Calculated properties

[DFT-PBEsol] Te (space group P3121), +3.6% shear strain between [11-20] and [1-100]: computed energy gap = 0.00 eV [experiment: unstrained Te (P3121): band gap 0.34 eV (crystalline Te)]